First-principles data

crystal; functional; remark; ΔE_form [eV atom⁻¹]
melt-quenched amorphous 52.8Al2O3-40SiO2-7.2Sc2O3 (mol%); r²SCAN; a learned potential made the glass; -3.112
amorphous Ge18Se45.9Te36.1; r2SCAN+D3; a learned potential made the glass; -0.048
melt-quenched amorphous 62.9SiO2-25.8La2O3-11.3MgO (mol%); r²SCAN; a learned potential made the glass; -3.292
melt-quenched amorphous 31.6Al2O3-55.3SiO2-13.2MgO (mol%); r²SCAN; a learned potential made the glass; -3.005
amorphous Si90Sc10 oxide; r²SCAN; a learned potential made the glass; -2.967
melt-quenched amorphous Si0.53La0.47O1.636N0.086; r²SCAN; a learned potential made the glass; -3.228
amorphous As38Sb9Se45.6S7.4; r2SCAN+D3; a learned potential made the glass; -0.052
amorphous Si92Al8 oxynitride with 33% N; r²SCAN; a learned potential made the glass; -2.191